Calculated properties

According to PBEsol+U, Li4TiSnN4 [C2/m] has a unit-cell volume (Z = 2) of 188.3 Å³.
According to MACE-MPA-0 (machine-learned potential), β-lithium orthophosphate has a unit-cell volume (Z = 2) of 162.5 Å³ and a volume per atom of 10.16 Å³.
At the r2SCAN+rVV10 level, triclinic In24AuAs7Se48 [P1] shows a unit-cell volume (80 atoms) of 2182 Å³.
At the DFT-PBE level, orthorhombic Ga4PAs3 [Pmm2] shows a unit-cell volume of 183.8 Å³ and a number of formula units Z of 1.
At the DFT-r2SCAN level, rhombohedral GaH6P3O6 [R-3c] shows a unit-cell volume (hexagonal axes, 96 atoms) of 1489 Å³.
According to DFT-r2SCAN, trigonal WV8Hf3 [P3m1] has a unit-cell volume of 186.2 Å³ and a number of atoms in the cell of 12.
According to DFT-PBEsol, monoclinic aluminum orthotantalate [C2/m] has a unit-cell volume (24 atoms) of 283.3 Å³.
According to DFT-r2SCAN, tetragonal InPd5Te [P4/mmm] has a unit-cell volume of 122.8 Å³ and a number of atoms in the cell of 7.
At the GFN1-xTB (tight binding) level, orthorhombic GaInN2 [Pmmn] shows a unit-cell volume of 116.1 Å³ and a number of formula units Z of 2.
At the PET-OMat-S (machine-learned potential) level, orthorhombic Ga2SeS2 [Imm2] shows a unit-cell volume of 237.9 Å³ and a number of formula units Z of 2.
At the r2SCAN+U level, tetragonal CuCsF4 [I4/mcm] shows a unit-cell volume (24 atoms) of 470.4 Å³.
At the HISS level, LaScNi2Sn2 [P-3m1] shows a unit-cell volume (Z = 1) of 124.5 Å³.
According to DFT-PBEsol, Si3Sb4 [Fd-3m] has a unit-cell volume of 1436 Å³, a number of formula units Z of 8 and a volume per atom of 25.65 Å³.
According to HSE06+D3(BJ), tetradymite-type Hf2PTe2 has a unit-cell volume (hexagonal axes, 15 atoms) of 344.7 Å³.
According to r2SCAN+rVV10, triclinic BaH2S8 [P-1] has a unit-cell volume of 251.7 Å³ and a number of atoms in the cell of 11.
According to DFT-HSE06, cubic neptunium monosulfide [Fm-3m] (remark: doubtful: the cells may be in different spin or electronic states, so their differences needn't come from the stated change) has a unit-cell volume of 170.6 Å³ and a number of formula units Z of 4.
At the DFT-PBEsol level, Ca4SeSF4 [C2/m] shows a unit-cell volume of 349.2 Å³, a number of formula units Z of 2 and a volume per atom of 17.46 Å³.
At the DFT-PBEsol level, Ge2SSe [P4/mmm] shows a unit-cell volume (4 atoms) of 81.29 Å³ and a volume per atom of 20.32 Å³.
According to DFT-r2SCAN, monoclinic lutetium disilicate [C2/m] has a unit-cell volume of 275.8 Å³ and a number of atoms in the cell of 22.
According to DFT (LDA), orthorhombic ordered SnS1.5Se0.5 [Pmn2_1] has a unit-cell volume (12 atoms) of 270.1 Å³.
At the PBEsol, at 300 K with vibrations, on the crystal relaxed again in that level, filled skutterudite CeFe4P12 [Im-3] shows a unit-cell volume of 461.0 Å³, a number of atoms in the cell of 34 and a volume per atom of 13.56 Å³.
According to r2SCAN+rVV10, CsBeAs [P63/mmc] has a unit-cell volume of 155.9 Å³ and a number of atoms in the cell of 6.
According to r2SCAN+U, tetragonal VMg3O4 [I4/mmm] has a unit-cell volume of 152.6 Å³ and a number of atoms in the cell of 16.
At the AM05 level, cubic TiSnSr2O6 [Fm-3m] shows a unit-cell volume of 511.2 Å³ and a number of atoms in the cell of 40.